First-principles data

1. Mg2YSiGe (Cmmm, orthorhombic), superlattice with 1/1 periodicity: PET-OMat-S (machine-learned potential) bulk modulus K 63 GPa
2. SrNiCr2O8 (R-3, rhombohedral): r2SCAN+U bulk modulus K 62 GPa
3. Ruddlesden-Popper Sr3Cr2O7 (I4/mmm): r2SCAN+U bulk modulus K 149 GPa
4. Y5Sc3O4 (C2, monoclinic): DFT-PBEsol bulk modulus K 98 GPa